According to LDA, NpS [Fm-3m] (remark: another spin order may be lower) has a net moment of 3.67 μB per formula unit. According to r2SCAN+rVV10, Cl6 Pb1 Zn1 [C2] has a total spin moment of 0.00 μB/formula unit. According to r2SCAN+rVV10, strontium aluminate [C2] has a net magnetic moment per formula unit of 0.00 μB. According to r2SCAN, V3AlC [Pnma] has a magnetic moment of 0.00 μB per formula unit. According to HSE06, O5 Sr2 V2 [Pmmm] (remark: another spin order may be lower) has a total magnetic moment per formula unit of 2.80 μB. At the r2SCAN level, tetragonal spinel CuRh2O4 shows a net magnetic moment per formula unit of 1.00 μB. According to PBEsol, Co1 Mn1 Rh1 Si1 [F-43m] has a total magnetic moment per formula unit of 5.0 μB. According to r2SCAN, Au2 Ca3 Pb3 [P-62m] has a magnetic moment per formula unit of 0.00 μB. At the r2SCAN level, Fe2 Ge8 Mn1 Ni1 [Immm] (remark: another spin order may be lower) shows a net magnetic moment of 3.00 μB/formula unit. According to WC, PbVS3 [Cmc21] (remark: another spin order may be lower) has a total magnetic moment per formula unit of 0.93 μB. According to r2SCAN+U, nickel tellurite [R-3] has a magnetic moment of 0.00 μB per formula unit. At the r2SCAN+U level, Mn2 O6 W1 [P42/mnm] shows a net magnetic moment of 0.00 μB/formula unit. At the r2SCAN level, Co2 Ni3 Se9 Zn4 [C2] shows a total spin moment of 0.00 μB/formula unit. According to r2SCAN, lithium borohydride [Pnma] has a total magnetic moment per formula unit of 0.00 μB. According to r2SCAN+rVV10, PuI2F4 [P-1] has a magnetic moment of 4.31 μB/formula unit. According to r2SCAN, Ca5Cu6PbP6 [P-31m] has a magnetic moment per formula unit of 0.00 μB.